Calculated properties

- monoclinic ordered Sc0.25Ga0.75N [Cm, #8], V_Ga, Wyckoff position 2a at (0.5, 0, 0.49), chemical potentials most favourable to the defect: r2SCAN with HSE06 band edges (remark: further charges may be stable) formation energy E_f of the defect with charge +3 for a Fermi level at the top of the valence band 3.71 eV, formation energy E_f of the defect with charge +2 for a Fermi level at the top of the valence band 4.14 eV, formation energy E_f of the defect with charge +1 for a Fermi level at the top of the valence band 5.58 eV, formation energy E_f of the defect with charge 0 for a Fermi level at the top of the valence band 7.41 eV, formation energy E_f of the defect with charge -1 for a Fermi level at the top of the valence band 8.61 eV, formation energy E_f of the defect with charge -2 for a Fermi level at the top of the valence band 10.43 eV
- orthorhombic CuBSe2 [Pna21, #33], As_Se, Wyckoff position 4a at (0.11, 0.14, 0.61), chemical potentials most favourable to the defect: r2SCAN with HSE06 band edges formation energy E_f of the defect with charge 0 for a Fermi level at the top of the valence band 1.44 eV, formation energy E_f of the defect with charge -1 for a Fermi level at the top of the valence band 1.59 eV
- tetragonal Cu2BeSiSe4 [I-42m, #121], Al_Be, Δμ at the growth limit of lowest defect ΔH_f: r2SCAN with HSE06 band edges formation energy E_f of the defect with charge +1 for a Fermi level at the top of the valence band -0.03 eV, formation energy E_f of the defect with charge 0 for a Fermi level at the top of the valence band 1.62 eV, formation energy E_f of the defect with charge -1 for a Fermi level at the top of the valence band 3.42 eV
- tetragonal CaAg2O4 [I41/a, #88], C_O, in equilibrium with the competing phases the host would decompose into: r2SCAN with HSE06 band edges formation energy E_f of the defect with charge 0 for a Fermi level at the top of the valence band 7.68 eV
- monoclinic BaSb2Se4 [P21/c, #14], V_Ba, site 4e, (x, y, z) = (0.16, 0.19, 0.11), μ limit with the lowest defect E_form: r2SCAN+rVV10 with HSE06 band edges formation energy E_f of the defect with charge +2 for a Fermi level at the top of the valence band 0.93 eV, formation energy E_f of the defect with charge +1 for a Fermi level at the top of the valence band 1.84 eV, formation energy E_f of the defect with charge 0 for a Fermi level at the top of the valence band 1.04 eV, formation energy E_f of the defect with charge -2 for a Fermi level at the top of the valence band 1.82 eV
- monoclinic Ag2HgGeS4 [Pc, #7], Ag_Hg, Δμ at the growth limit of lowest defect ΔH_f: r2SCAN with HSE06 band edges (remark: further charges may be stable) formation energy E_f of the defect with charge -1 for a Fermi level at the top of the valence band 0.85 eV
- orthorhombic Ir2S3 [Pbcn, #60], N_S, 4c site (0, 0.55, 0.25), most favorable growth conditions for this defect: r2SCAN with HSE06 band edges formation energy E_f of the defect with charge +1 for a Fermi level at the top of the valence band 2.96 eV, formation energy E_f of the defect with charge -1 for a Fermi level at the top of the valence band 3.81 eV
- orthorhombic Y2TiO5 [Pnma, #62], Cl_O, 4c site (0.49, 0.25, 0.11), most favorable growth conditions for this defect: r2SCAN with HSE06 band edges (remark: further charges may be stable) formation energy E_f of the defect with charge +1 for a Fermi level at the top of the valence band -2.53 eV, formation energy E_f of the defect with charge 0 for a Fermi level at the top of the valence band 1.77 eV
- stannite Cu2CdSnSe4 [I-42m, #121], Cu_Cd, Δμ at the growth limit of lowest defect ΔH_f: r2SCAN with HSE06 band edges formation energy E_f of the defect with charge 0 for a Fermi level at the top of the valence band 0.62 eV, formation energy E_f of the defect with charge -1 for a Fermi level at the top of the valence band 0.66 eV
- monoclinic LaY7O12 [C2/c, #15], Y_i, Δμ at the growth limit of lowest defect ΔH_f: r2SCAN with HSE06 band edges (remark: further charges may be stable) formation energy E_f of the defect with charge +3 for a Fermi level at the top of the valence band -8.15 eV, formation energy E_f of the defect with charge +2 for a Fermi level at the top of the valence band -4.25 eV, formation energy E_f of the defect with charge +1 for a Fermi level at the top of the valence band 0.14 eV, formation energy E_f of the defect with charge 0 for a Fermi level at the top of the valence band 5.01 eV, formation energy E_f of the defect with charge -1 for a Fermi level at the top of the valence band 9.72 eV, formation energy E_f of the defect with charge -2 for a Fermi level at the top of the valence band 14.82 eV
- monoclinic GeSiS3 [P21/c, #14], Ge_Si, Δμ at the growth limit of lowest defect ΔH_f: r2SCAN+rVV10 with HSE06 band edges formation energy E_f of the defect with charge 0 for a Fermi level at the top of the valence band 0.03 eV, formation energy E_f of the defect with charge -1 for a Fermi level at the top of the valence band 2.59 eV, formation energy E_f of the defect with charge -2 for a Fermi level at the top of the valence band 4.01 eV
- tetragonal ordered In0.5Al0.5P [I-42d, #122], P_In, Δμ at the growth limit of lowest defect ΔH_f: r2SCAN with HSE06 band edges formation energy E_f of the defect with charge +2 for a Fermi level at the top of the valence band -0.17 eV, formation energy E_f of the defect with charge +1 for a Fermi level at the top of the valence band 0.75 eV, formation energy E_f of the defect with charge 0 for a Fermi level at the top of the valence band 2.04 eV, formation energy E_f of the defect with charge -1 for a Fermi level at the top of the valence band 4.04 eV, formation energy E_f of the defect with charge -2 for a Fermi level at the top of the valence band 6.42 eV